## Pt2TeSe3 (C2/m)
HSE06 with spin–orbit coupling results
intrinsic thermopower along the third most conductive direction at 300 K: 267 uV/K
intrinsic thermopower along the third most conductive direction at 600 K: 61 uV/K
intrinsic thermopower along the third most conductive direction at 900 K: -30 uV/K

## antiperovskite Mn4N, external pressure of 12 GPa
PBEsol+SOC results
remark: doubtful
DOS near E_F (about ±0.2 eV): 1.152 states/eV per atom
max. atomic spin moment m_s: 3.547 μ_B
maximum absolute m_orb over all atomic sites: 0.037 μ_B
measured: Mn4N (perovskite type, Pm-3m) at ambient pressure: ordered moment 3.85 μB (for Mn, Mn(e) site, antiparallel to Mn(f))

## CuFe2O2(PO4)2 (P2_1/c, monoclinic)
r²SCAN+U results
volume per atom: 11 Å3/atom

## CoPt3 (Pm-3m), Zr substituting for Pt, 1 in 24
SevenNet-l3i5 (machine-learned potential) results
substitution energy: -2.7 eV

## Bi2Ti4O11 (C2/m)
HSE06 hybrid DFT results
ion-clamped dielectric constant: 5.55
lowest zone-centre optical mode frequency: -63 1/cm
wavenumber of the highest vibrational mode at the Brillouin zone center with TO–LO splitting: 991 1/cm

## Zn6Sb (P4/mmm)
r2SCAN meta-GGA results
ε_2^inter(0.5 eV): 81
ε_2^inter(0.75 eV): 96
ε_2^inter(1 eV): 44
ε_2^inter(1.25 eV): 26
ε_2^inter(1.5 eV): 23
ε_2^inter(2 eV): 16

## YP5 (P2_1/m, monoclinic), V_{Y} defect, at the allowed chemical potentials that minimize its formation energy
r²SCAN with HSE06 band edges results
remark: further charges may be stable
defect formation energy at mid-gap: 3.59 eV

## TaNbMoMn (Imm2, orthorhombic)
r2SCAN meta-GGA results
lattice parameter a: 4.439 Å
b-axis length: 4.440 Å
length of lattice vector c: 6.274 Å
volumetric mass density: 11.40 g/cm^3
mean nearest-neighbor separation: 2.718 Å
mean Mo–neighbor distance (8 nearest neighbors): 2.718 Å

## Pt2Co3Cu3 (R-3m, rhombohedral), 1/1 SL
r2SCAN meta-GGA results
remark: doubtful: it includes the strain energy of another functional's geometry
formation energy per atom: 0.0 eV atom⁻¹

## VAl2Fe (I-4m2, tetragonal)
DFT (PBEsol) results
DOS near E_F (about ±0.4 eV): 0.929 states/eV per atom
degree of spin polarisation around E_F: 11.37 %
max. atomic spin moment m_s: 0.781 μ_B
relative energy E_rel (reference: I4/mmm ordering): -50.77 meV atom⁻¹

## ν-DyBO3
r2SCAN meta-GGA results
a-axis lattice thermal conductivity at 300 K (r2SCAN, phonon BTE): 3.54 W/m·K
phonon thermal conductivity along b at 300 K from r²SCAN Boltzmann transport calculations: 3.25 W/m·K
lattice thermal conductivity along the c axis at 300 K (BTE, r2SCAN): 3.59 W/m·K
phonon mean-free-path at a normalised accumulated thermal conductivity of 0.5 at 300 K (Peierls–Boltzmann equation, r²SCAN): 20.2 nm
average lattice thermal conductivity κ_L at 300 K without isotope scattering (Boltzmann transport equation, r2SCAN): 3.23 W/m·K
four-phonon scattering rate of heat-carrying phonons normalized to their total rate at 300 K (Boltzmann equation, r2SCAN functional): 8.0 %

## InSbO4 (P2_1/c, monoclinic), F_{O} defect, Wyckoff position 4e (0.17, 0.17, 0.37), at the chemical potential limit most favorable to the defect
r²SCAN with HSE06 band edges results
defect formation energy at the valence band maximum (q = +1): -2.30 eV
defect formation energy at the valence band maximum (q = 0): 0.41 eV